formula & symmetry & functional & remark & result \\
\hline
Al$_{3}$Fe & #63 & r²SCAN & The state that began with all its spins parallel has lost its moments, and lies 17 meV per spin above this order in r2SCAN, which is far less than parallel spins do in the model. So its spins don't follow the model, and none of these values can be relied on & Θ$_{CW}$ -397 K; total magnon bandwidth W$_{mag}$ 380 meV; lowest magnon velocity 65 km/s \\
AcB$_{2}$MoO$_{6}$ & #148 & r²SCAN+U & - & Θ$_{CW}$ 11 K \\
CrO$_{8}$S$_{2}$Sn & #12 & r²SCAN+U & - & Θ$_{CW}$ -10 K \\
CoI$_{4}$NaRb & #11 & r²SCAN+U+rVV10 & - & Θ$_{CW}$ -10 K \\
MnAl$_{2}$(PO$_{4}$)$_{2}$(OH)$_{2}$·8H$_{2}$O & #2 & r²SCAN+U & - & Θ$_{CW}$ -0.042 K \\
NiSe2O5 & C2/c & r²SCAN+U+rVV10 & - & Θ$_{CW}$ -11 K \\
Ag$_{2}$FeInO$_{4}$ & #164 & r²SCAN+U & - & Θ$_{CW}$ -107 K \\
Mg$_{2}$Mn$_{3}$S$_{8}$V & #12 & r²SCAN & - & Θ$_{CW}$ -17 K \\
MnO$_{6}$TaZn$_{2}$ & #1 & r²SCAN+U & - & Θ$_{CW}$ 5.1 K \\